formula & space group & system & functional & basal-plane ρλ [10⁻¹⁶ Ω m²] & c-axis resistivity scaling figure of merit (ρ$_{0λ}$) [10⁻¹⁶ Ω m²] \\
\hline
TaHfWMo & P4mm, tetragonal & constrained to the TaNbWMo lattice & DFT (r2SCAN) & 5.104 & 5.350 \\